Formula	Space group	Case	Theory	Median speed of heat-carrying phonons along the highest-κ direction [km s⁻¹]	Median lifetime of phonons carrying heat along the best-conducting direction [ps]
PbAl2S4	Cccm	at 300 K	DFT-r2SCAN	3.1	1.4